We ran PET-OMAD-S (machine-learned potential) on intermetallic CaPd₅ in P6/mmm and found that its unit cell volume is 105.0 Å³, its number of formula units Z is 1 and its volume per atom is 17.50 Å³. When intermetallic ScPd₄ZnGa₂ in I4̄m2 is calculated with PET-MAD-S 1.6 (machine-learned potential), the cell volume V (Z = 4) is 482.3 Å³ and the volume per atom is 15.07 Å³. When intermetallic WMo₂Tc₃Al in P4₂/mmc is calculated with r2SCAN, the unit-cell volume is 834.4 Å³ and the number of formula units Z is 8. When Ge2PbCl7F in Cm is calculated with r2SCAN+rVV10, the unit cell volume is 615.1 Å³ and the number of atoms in the cell is 22. We ran HSE06 on intermetallic CdPtAgAu₅ in Immm and found that its volume of the unit cell (16 atoms) is 278.9 Å³. We ran PBEsol on hafnium zirconium tungsten bromide (HfZr₂WBr₁₂) in R3̄m and found that its unit cell volume (hexagonal axes) is 1662 Å³, its number of formula units Z is 3 and its volume per atom is 34.62 Å³. We ran r2SCAN on intermetallic SrCoCuGa₂ in P4/mmm and found that its volume of the unit cell (Z = 1) is 96.97 Å³. We ran r2SCAN+rVV10 on Mn4Fe3S8 in I-4m2 and found that its volume of the unit cell (Z = 2) is 610.8 Å³ and its volume per atom is 20.36 Å³. When 3C-SiC in F4̄3m is calculated with r2SCAN+rVV10, the volume of the conventional unit cell (8 atoms) is 82.40 Å³. We ran r2SCAN on strontium copper yttrium selenide (SrCuYSe₃) in P2₁/m and found that its unit-cell volume (Z = 2) is 305.5 Å³. We ran PBE+U on iron bismuth lead oxide (Fe₂Bi₂Pb₄O₁₃) in Imm2 and found that its unit cell volume (Z = 2) is 622.9 Å³. When SrReH9 in P63/mmc is calculated with r2SCAN, the conventional cell volume (Z = 2) is 200.0 Å³. When intermetallic CoRh₃ in P6₃/mmc is calculated with r2SCAN, the cell volume V (8 atoms) is 105.8 Å³. We ran PBE on yttrium nickel gallium germanide (YNiGa₃Ge) in I4mm and found that its unit cell volume is 428.4 Å³, its number of formula units Z is 4 and its volume per atom is 17.85 Å³. We ran r2SCAN+rVV10 on intermetallic ZrTc₂Zn in Fm3̄m and found that its cell volume is 248.0 Å³ and its number of atoms in the cell is 16. We ran r2SCAN on lithium manganese aluminum arsenide (LiMn₄AlAs₄) in I4̄2m and found that its conventional cell volume is 411.4 Å³ and its number of atoms in the cell is 20.